Simulation summary

Crystal; Space group; Functional; Remark; Result
AgN4Pa3S2; R3m, No. 160; DD-r2SCANH with spin-orbit coupling; -; calculated band-gap energy 2.32 eV
LaCuOS(102)/BeTe(110) interface; -; r2SCAN+rVV10; -; "work of interfacial separation 1.04 J/m²; minimum atom–atom distance between film and substrate 1.54 Å; interface dipole -1.16 eV"
MoS2Se4Sn2; P-3m1, No. 164; hybrid DFT (HSE06); doubtful: it includes the strain energy of another functional's geometry; ΔE_f -0.37 eV/atom
GeSSeSn; P21/m, No. 11; r2SCAN+rVV10; -; mean atomic volume 24.2 A^3/atom
OSSi2Sr6; C2/m, No. 12; vdW-DF; -; mean atomic volume 31.1 A^3/atom
sodium lithium carbonate; P-62m, No. 189; DFT (r2SCAN); -; E(VB) − E(VB−1) 0.08 eV
Ge12Ni7O32Zn; Cm, No. 8; r2SCAN+U; -; "crystal density 5.80 g cm⁻³; energy relative to competing phases 77 meV atom⁻¹"
IrPtSe4; P2/m, No. 10; r2SCAN+rVV10; -; ΔE_f -0.41 eV/atom
Ba3HfO9Sn2; P-3m1, No. 164; hybrid DFT (HSE06); -; "electronic contribution to the dielectric constant 4.05; optical index n 2.01; double refraction 0.001; below-gap reflectance 0.113; electronic polarisability 25.7 Å³ per formula unit"
Co2Fe; C2/m, No. 12; DFT (r2SCAN); -; "Fe 3d PDOS at E_F (states/eV/Fe atom) 0.37; Co 3d PDOS at E_F (states/eV/Co atom) 0.68"
BaFLaS2; P4/nmm, No. 129; hybrid DFT (HSE06); -; calculated band-gap energy 1.33 eV
cubic boracite B7ClMg3O13; -; DFT (r2SCAN); -; "Bader volume averaged over Mg sites 5.4 Å3; Bader volume averaged over B sites 1.1 Å3; Bader volume averaged over O sites 12.5 Å3; Bader volume averaged over Cl sites 32.5 Å3"